Calculated properties

| crystal | symmetry | functional | remark | result |
|---|---|---|---|---|
| monoclinic WO3 | P21/c | PBE+D3 | D3 may have made this false | cell volume 449.9 Å³; number of atoms in the cell 32; volume per atom 14.06 Å³ |
| ZrTiNb2Si2 | P4mm | revTPSS | - | cell volume 103.3 Å³; number of formula units Z 1 |